First-principles data

DFT (r2SCAN) gives In2SiO3 [P-1] a total magnetic moment of 0.00 μB per formula unit.
WC gives hexagonal O6TiY3 [P-62m, #189] (remark: another spin order may be lower) a total magnetic moment of 0.80 μB per formula unit.
r2SCAN+rVV10 predicts that tetragonal NbTe4 (niobium tetratelluride) [P4/mcc, #124] has a total magnetic moment of 0.00 μB per formula unit.
r2SCAN+U gives α-iron(III) oxide a total magnetic moment of 0.00 μB per formula unit.
DFT (r2SCAN) predicts that monoclinic Ag2FeS3 [Cc, #9] has a total magnetic moment of 0.00 μB per formula unit.
DFT (LDA) predicts that cubic HgMgS8Tm4 [F-43m, #216] (remark: another spin order may be lower) has a total magnetic moment of 7.57 μB per formula unit.
DFT (r2SCAN) gives rhombohedral Co3Ta [R-3m, #166] a total magnetic moment of 1.9 μB per formula unit.
DFT (r2SCAN) predicts that Rb2RuO4 [Pnma] has a total magnetic moment of 0.00 μB per formula unit.
r2SCAN+rVV10 gives AgIrS2 [R-3m] a total magnetic moment of 0.00 μB per formula unit.
DFT-PBEsol gives monoclinic CoPd2Te2 [C2, #5] a total magnetic moment of 0.00 μB per formula unit.
DFT (r2SCAN) predicts that Sc2TeS2 [Immm] has a total magnetic moment of 0.00 μB per formula unit.
DFT (r2SCAN) predicts that Cs3Mn4F12 [P4/mmm] (remark: the magnetic order is undecided) has a total magnetic moment of 0.00 μB per formula unit.
DFT (r2SCAN) predicts that trigonal Co4FeGa [P3m1, #156] has a total magnetic moment of 9.85 μB per formula unit.
DFT (r2SCAN) predicts that triclinic CeMgNb6O24Sc4 [P-1, #2] has a total magnetic moment of 0.00 μB per formula unit.
hybrid DFT (HSE06) predicts that Mg7Cd8Zn16SnTe32 [P-42m] has a total magnetic moment of 0.00 μB per formula unit.
DFT (LDA) predicts that cubic IrY [Pm-3m, #221] has a total magnetic moment of 0.00 μB per formula unit.
r2SCAN+rVV10 gives triclinic Ge4S6Th [P-1, #2] a total magnetic moment of 0.00 μB per formula unit.
DFT (r2SCAN) gives rhombohedral Cu2IrO6Zn [R3, #146] a total magnetic moment of 1.0 μB per formula unit.
r2SCAN+rVV10 gives tetragonal HfNb3Se2 [P4mm, #99] a total magnetic moment of 0.00 μB per formula unit.
rSCAN predicts that hexagonal MoS2Se2V [P-6m2, #187] has a total magnetic moment of 0.97 μB per formula unit.
r2SCAN+U gives SrCo2GeO6 [Pnma] a total magnetic moment of 0.00 μB per formula unit.
r2SCAN+rVV10 gives delafossite cuprous aluminate [R-3m, #166] a total magnetic moment of 0.00 μB per formula unit.
LAK predicts that HfRh [Pm-3m] has a total magnetic moment of 0.00 μB per formula unit.
r2SCAN+rVV10 predicts that rhombohedral Bi3InTe6 [R3m, #160] has a total magnetic moment of 0.00 μB per formula unit.
r2SCAN+U+rVV10 gives triclinic BaCl8Sn2V [P-1, #2] a total magnetic moment of 0.00 μB per formula unit.
r2SCAN+rVV10 predicts that trigonal Mg2N2Ti [P-3m1, #164] has a total magnetic moment of 0.00 μB per formula unit.
r2SCAN+rVV10 gives orthorhombic Lu2PoS2 [Immm, #71] a total magnetic moment of 0.00 μB per formula unit.
r2SCAN+rVV10 gives tetragonal As4Cd2Ga4GeSe4 [I-4m2, #119] a total magnetic moment of 0.00 μB per formula unit.
r2SCAN+rVV10 predicts that Bi2InSe4Cl [R3m] has a total magnetic moment of 0.00 μB per formula unit.
r2SCAN-L gives Mn5Pb2Al [I4/mmm] (remark: another spin order may be lower) a total magnetic moment of 13.70 μB per formula unit.
DFT (r2SCAN) predicts that CeBN2 [P-1] has a total magnetic moment of 1.0 μB per formula unit.
hybrid DFT (HSE06) gives rhombohedral LaNOZn [R3m, #160] a total magnetic moment of 0.00 μB per formula unit.